compound; space group; functional; result
Sr2FeTeO6; Fm-3m; PBEsol; "unit cell volume 511.5 Å³; number of atoms in the cell 40; volume per atom 12.79 Å³"
Hf4ZnGa; I422; AM05; "unit cell volume (Z = 2) 226.2 Å³; volume per atom 18.85 Å³"